Calculated properties

| compound | space group | functional | remark | result |
|---|---|---|---|---|
| SrInAs | Pnma | HSE06 + SOC | - | undoped Seebeck coefficient with scattering by density of states (300 K) 6 μV/K; undoped Seebeck coefficient with scattering by density of states (600 K) 33 μV/K; undoped Seebeck coefficient with scattering by density of states (900 K) 56 μV/K |
| SnO | Pca21 | r2SCAN + SOC | - | undoped Seebeck coefficient with scattering by density of states (900 K) -384 μV/K |
| CuTe2Br | P21/c | r2SCAN + SOC | The undoped crystal's own electrons and holes change the coefficient by 10 μV/K or more up to 10¹⁸ per cm³ at 600 K and up to 10²⁰ at 900 K, and the second set's often at heavier doping and lower temperature too. Those values, of which some even have their sign reversed, hang on the gap, and on giving electrons and holes the same relaxation time. r2SCAN usually makes a gap too narrow. HSE06 gives these bands a gap of 1.25 eV | undoped Seebeck coefficient with scattering by density of states (600 K) -549 μV/K; undoped Seebeck coefficient with scattering by density of states (900 K) -374 μV/K |
| TaON | I41md | r2SCAN + SOC | - | undoped Seebeck coefficient with scattering by density of states (900 K) -716 μV/K |
| SnS | Cmcm | r2SCAN + SOC | The undoped crystal's own electrons and holes change the coefficient by 10 μV/K or more up to 10¹⁹ per cm³ at 900 K, and the second set's often at heavier doping and lower temperature too. Those values hang on the gap, and on giving electrons and holes the same relaxation time. r2SCAN usually makes a gap too narrow. HSE06 gives these bands a gap of 1.31 eV | undoped Seebeck coefficient with scattering by density of states (600 K) -708 μV/K; undoped Seebeck coefficient with scattering by density of states (900 K) -478 μV/K |
| TeSe2 | P21 | HSE06 + SOC | - | undoped Seebeck coefficient with scattering by density of states (600 K) 453 μV/K; undoped Seebeck coefficient with scattering by density of states (900 K) 348 μV/K |
| YTa3N6 | P21/m | HSE06 + SOC | - | undoped Seebeck coefficient with scattering by density of states (900 K) -374 μV/K |
| Cu2GaAlTe4 | I-42m | r2SCAN + SOC | The undoped crystal's own electrons and holes change the coefficient by 10 μV/K or more up to 10¹⁸ per cm³ at 600 K and up to 10¹⁹ at 900 K, and the second set's often at heavier doping and lower temperature too. Those values, of which some even have their sign reversed, hang on the gap, and on giving electrons and holes the same relaxation time. r2SCAN usually makes a gap too narrow. HSE06 gives these bands a gap of 0.88 eV | undoped Seebeck coefficient with scattering by density of states (300 K) -350 μV/K; undoped Seebeck coefficient with scattering by density of states (600 K) -269 μV/K; undoped Seebeck coefficient with scattering by density of states (900 K) -204 μV/K |
| 2H-MoS2 | - | HSE06 + SOC | - | undoped Seebeck coefficient with scattering by density of states (900 K) 608 μV/K |
| Mg2CdZn2Te5 | I-4m2 | r2SCAN + SOC | - | undoped Seebeck coefficient with scattering by density of states (900 K) -941 μV/K |
| W3MoSe8 | P-6m2 | r2SCAN + SOC | The undoped crystal's own electrons and holes change the coefficient by 10 μV/K or more up to 10¹⁸ per cm³ at 900 K, and the second set's often at heavier doping and lower temperature too. Those values hang on the gap, and on giving electrons and holes the same relaxation time. r2SCAN usually makes a gap too narrow. HSE06 gives these bands a gap of 1.31 eV | undoped Seebeck coefficient with scattering by density of states (600 K) 401 μV/K; undoped Seebeck coefficient with scattering by density of states (900 K) 303 μV/K |
| Al2SbAs | P-4m2 | r2SCAN + SOC | The undoped crystal's own electrons and holes change the coefficient by 10 μV/K or more up to 10¹⁸ per cm³ at 900 K, and the second set's often at heavier doping and lower temperature too. Those values hang on the gap, and on giving electrons and holes the same relaxation time. r2SCAN usually makes a gap too narrow. HSE06 gives these bands a gap of 1.14 eV | undoped Seebeck coefficient with scattering by density of states (600 K) -597 μV/K; undoped Seebeck coefficient with scattering by density of states (900 K) -427 μV/K |
| SrLaI4 | C2/c | r2SCAN + SOC | The undoped crystal's own electrons and holes change the coefficient by 10 μV/K or more up to 10²⁰ per cm³ at 300 K, up to 10²⁰ at 600 K and up to 10²⁰ at 900 K, and the second set's often at heavier doping and lower temperature too. Those values hang on the overlap, and on giving electrons and holes the same relaxation time. r2SCAN can close a real gap | undoped Seebeck coefficient with scattering by density of states (300 K) 21 μV/K; undoped Seebeck coefficient with scattering by density of states (600 K) 29 μV/K; undoped Seebeck coefficient with scattering by density of states (900 K) 33 μV/K |
| Ba3SnP3 | P21/c | HSE06 + SOC | - | undoped Seebeck coefficient with scattering by density of states (900 K) 485 μV/K |
| SrZn2P2 | P-3m1 | r2SCAN + SOC | The undoped crystal's own electrons and holes change the coefficient by 10 μV/K or more up to 10¹⁸ per cm³ at 900 K, and the second set's often at heavier doping and lower temperature too. Those values hang on the gap, and on giving electrons and holes the same relaxation time. r2SCAN usually makes a gap too narrow. HSE06 gives these bands a gap of 1.45 eV | undoped Seebeck coefficient with scattering by density of states (600 K) 279 μV/K; undoped Seebeck coefficient with scattering by density of states (900 K) 152 μV/K |